Simulation summary

Q: What does r²SCAN give for calcium dihydrogen diphosphate (C2/c)?
A: The magnetic moment per atom is 0.00 Bohr magnetons per atom.

Task: estimate the GLLB-SC result for TiSiC2 (P3m1) (+2% uniaxial strain along [0001]) (remark: doubtful).
Answer: CBM effective mass 0.38 m0

Q: What does HSE06 give for NaTlSe2 (I-42d)?
A: The computed minimum vertical gap between the valence and conduction bands is 1.50 eV.

Task: estimate the PBEsol result for GaAlP2 (P-4m2).
Answer: transverse sound velocity vt of the polycrystalline aggregate 3.889 km s⁻¹ and Debye characteristic temperature from elastic data 472.2 K

Task: estimate the PBEsol result for antifluorite Rb2S (Fm-3m).
Answer: K0 18 GPa

Q: What does r²SCAN give for Mn4CoGe4 (Pmm2)?
A: The density ρ is 6.82 g/cm^3, the cohesive energy is 3.80 eV/atom and the density of states at the Fermi energy is 0.479 per eV per atom.

Task: estimate the r²SCAN result for Heusler Co2TiSi.
Answer: energy difference ΔE = E(AFM) − E(FM) with both states in the same structure 154.2 meV per magnetic atom, change in ferromagnetic stabilization energy per 1% increase in volume 0.07 meV per magnetic atom, relative volume excess of the ferromagnetic state over the antiparallel spin state 0.02 % and FM/AFM ratio of local magnetic moment magnitudes 1.13

Q: What does LDA give for beta-Sn (I41/amd)?
A: The density of states within about 0.2 eV of the Fermi energy is 0.472 states/eV per atom and the average electron speed at the Fermi level is 12.83 10⁵ m/s.